Computed values

r2SCAN with HSE06 band edges predicts that H_{i} in alpha-gallium arsenate (defect formation energy minimized over growth conditions) (remark: further charges may be stable) has a formation energy with Fermi level at valence band top (charge +1) of -2.26 eV and a formation energy with Fermi level at valence band top (charge -1) of 7.09 eV. r2SCAN+rVV10 with HSE06 band edges gives Sr on Ba's site in rock-salt BaS [Fm-3m] (in the growth that favours it most) a formation energy with Fermi level at valence band top (charge +2) of 0.22 eV and a formation energy with Fermi level at valence band top (charge 0) of 0.04 eV. r2SCAN+rVV10 with HSE06 band edges predicts that Si_{Al} in monoclinic Cs3Al2Sb3 [#11] (defect formation energy minimized over growth conditions) has a formation energy with Fermi level at valence band top (charge +1) of 0.16 eV. r2SCAN+rVV10 with HSE06 band edges gives Th on K's site in K2ThSeS2 [C2/m] (site 2d at 0 0.5 0.5, in the growth that favours it most) a formation energy with Fermi level at valence band top (charge +3) of -6.77 eV, a formation energy with Fermi level at valence band top (charge +2) of -4.34 eV, a formation energy with Fermi level at valence band top (charge +1) of -1.54 eV, a formation energy with Fermi level at valence band top (charge 0) of 1.54 eV, a formation energy with Fermi level at valence band top (charge -1) of 5.00 eV and a formation energy with Fermi level at valence band top (charge -2) of 8.74 eV. r2SCAN with HSE06 band edges predicts that K_{Ba} in monoclinic Ba2LaNbO6 [#12] (defect formation energy minimized over growth conditions) (remark: further charges may be stable) has a formation energy with Fermi level at valence band top (charge +1) of 0.29 eV and a formation energy with Fermi level at valence band top (charge -1) of 2.20 eV. r2SCAN with HSE06 band edges gives Fe on C's site in 4H-SiC [P63mc] (site 2a at 0 0 0.19, in the growth that favours it most) a formation energy with Fermi level at valence band top (charge +3) of 2.55 eV, a formation energy with Fermi level at valence band top (charge +2) of 2.84 eV, a formation energy with Fermi level at valence band top (charge +1) of 3.90 eV, a formation energy with Fermi level at valence band top (charge 0) of 5.64 eV, a formation energy with Fermi level at valence band top (charge -1) of 8.70 eV and a formation energy with Fermi level at valence band top (charge -2) of 11.78 eV. r2SCAN with HSE06 band edges gives Cd_{i} in orthorhombic ordered Mg0.25Cd0.75O [#47] (defect formation energy minimized over growth conditions) (remark: further charges may be stable) a formation energy with Fermi level at valence band top (charge 0) of 3.23 eV. r2SCAN with HSE06 band edges gives Zn_{Sc} in cubic scandium fluoride (defect formation energy minimized over growth conditions) a formation energy with Fermi level at valence band top (charge 0) of 0.85 eV and a formation energy with Fermi level at valence band top (charge -1) of 4.01 eV. r2SCAN+rVV10 with HSE06 band edges gives Tb_{Cs} in orthorhombic CsTbZnSe3 [#63] (defect formation energy minimized over growth conditions) (remark: further charges may be stable) a formation energy with Fermi level at valence band top (charge +2) of -0.70 eV, a formation energy with Fermi level at valence band top (charge +1) of 1.38 eV, a formation energy with Fermi level at valence band top (charge 0) of 3.32 eV, a formation energy with Fermi level at valence band top (charge -1) of 5.75 eV, a formation energy with Fermi level at valence band top (charge -2) of 9.13 eV and a formation energy with Fermi level at valence band top (charge -3) of 12.12 eV. r2SCAN+rVV10 with HSE06 band edges gives N on Te's site in CuHg2AlTe4 [Pmn21] (site 2a at 0 0.14 0.65, in the growth that favours it most) a formation energy with Fermi level at valence band top (charge 0) of 4.13 eV and a formation energy with Fermi level at valence band top (charge -1) of 4.17 eV. r2SCAN with HSE06 band edges gives F on O's site in NbO(AsO4) [P4/n] (site 2c at 0.25 0.25 0.73, in the growth that favours it most) (remark: further charges may be stable) a formation energy with Fermi level at valence band top (charge +1) of -2.82 eV and a formation energy with Fermi level at valence band top (charge 0) of 1.20 eV. r2SCAN with HSE06 band edges gives Mg_{La} in rhombohedral lanthanum aluminate (defect formation energy minimized over growth conditions) a formation energy with Fermi level at valence band top (charge +1) of 2.74 eV, a formation energy with Fermi level at valence band top (charge 0) of 3.12 eV and a formation energy with Fermi level at valence band top (charge -1) of 3.91 eV. r2SCAN with HSE06 band edges predicts that Se_{P} in tetragonal HgP2 [#96] (8b lattice site, (x, y, z) = (0.02, 0.02, 0.63), growth limit where this defect forms most easily) has a formation energy with Fermi level at valence band top (charge +1) of -0.03 eV, a formation energy with Fermi level at valence band top (charge 0) of 1.49 eV and a formation energy with Fermi level at valence band top (charge -1) of 2.69 eV. r2SCAN with HSE06 band edges gives C_{P} in rhombohedral CdGaPS [#160] (defect formation energy minimized over growth conditions) a formation energy with Fermi level at valence band top (charge 0) of 3.10 eV and a formation energy with Fermi level at valence band top (charge -1) of 3.16 eV. r2SCAN with HSE06 band edges gives In_{i} in wolframite-type indium niobate (defect formation energy minimized over growth conditions) (remark: further charges may be stable) a formation energy with Fermi level at valence band top (charge +3) of -6.30 eV and a formation energy with Fermi level at valence band top (charge +2) of -2.47 eV. r2SCAN with HSE06 band edges predicts that O vacancy in SrBi2Ta2O9 [Aea2] (site 4a at 0 0 0.49, in the growth that favours it most) (remark: further charges may be stable; By its imaginary polar vibration the perfect crystal would distort at 0 K, and these numbers are for the undistorted form) has a formation energy with Fermi level at valence band top (charge +2) of -4.03 eV, a formation energy with Fermi level at valence band top (charge +1) of -0.34 eV and a formation energy with Fermi level at valence band top (charge 0) of 3.36 eV.